{"formula": "hexagonal Ba₂Au₂SnP (barium gold tin phosphide)", "sg": "P6̄m2", "xc": "DFT (r2SCAN)", "V/N [Å³ per atom]": 29.1}
{"formula": "cubic intermetallic BaFeGa₃", "sg": "Pm3̄m", "xc": "DFT (r2SCAN)", "number of 4p electrons per gallium atom in filled states": 2.2, "Ga 4p-band center vs. EF (occupied states) [eV]": -2.81}
{"formula": "rhombohedral Ba₂PrSbO₆", "sg": "R3̄", "case": "121Sb Mössbauer parameters", "xc": "DFT (r2SCAN)", "isomer shift at Sb nuclei (InSb standard) [mm/s]": 8.18, "quadrupolar coupling constant at the Sb nucleus [mm/s]": -0.09, "antimony electric field gradient (Vzz) [×10²¹ V/m²]": 0.21, "quadrupole asymmetry parameter for antimony": 0.00}
{"formula": "2H-WSe₂", "case": "tungsten vacancy defect adjacent to phosphorus on the selenium site", "xc": "hybrid DFT (HSE06)", "remark": "P_Se–v_W(+1) can rearrange into a lower defect; P_Se–v_W can rearrange into a lower defect; another spin is within 0.1 eV", "total magnetic moment in charge state +1 [μ_B]": 0}
{"formula": "Sc2Fe3Ru", "sg": "P63/mmc", "xc": "r²SCAN with spin–orbit coupling", "μ_orb of Sc (spins ∥ c) [μ_B]": -0.003, "orbital moment per Sc atom (M ∥ a) [μ_B]": -0.001, "orbital moment per Ru atom (M ∥ a) [μ_B]": 0.012}
{"formula": "tetragonal intermetallic Sr₂IrZn₇", "sg": "P4̄m2", "xc": "DFT (r2SCAN)", "density of states at the Fermi level [per eV per atom]": 0.50}
{"formula": "orthorhombic RbPuRuO₆ (rubidium plutonium ruthenium oxide)", "sg": "Imma", "xc": "hybrid DFT (HSE06)", "calculated smallest direct gap [eV]": 1.62}
{"formula": "hexagonal CdSe", "case": "-1% (101̄0) biaxial strain", "xc": "hybrid DFT (HSE06)", "calculated bandgap energy [eV]": 1.54, "measured": "unstrained CdSe (P63mc): band gap 1.8 eV (295 K)"}